{"compound": "Au1 Cu1 Te4 W1", "space_group": "I222, #23", "system": "temperature: 600, bands: hse06, carriers: holes, doping: 19", "method": "AMSET without the carriers' screening of phonons (r2SCAN's bands fitted to HSE06's, with spin-orbit coupling)", "polar optical phonon scattering rate of holes in the pure crystal at 600 K [per ps]": 21.0, "S (AMSET, p = 10¹⁹ cm⁻³, T = 600 K) [μV K⁻¹]": 418}